* Ag3PS4 (Pmn2_1, no. 31), +0.5% isotropic strain within the (001) plane: DFT-HSE06 longest P bond length in the first coordination shell 2.065 angstrom, ε⊥ (normal to the (001) plane) -0.446 %